Computed values

- AgCuS (Pnma), Cl replacing S (Cl_{S}): DD-RSH-CAM E(+/−) - E_VBM 1.00 eV, E_CBM - E(+/−) 0.35 eV
- ScRhPdCu (Pmmm): r2SCAN stiffness coefficient c44 93.7 GPa, stiffness coefficient c55 84.4 GPa, stiffness coefficient c66 86.9 GPa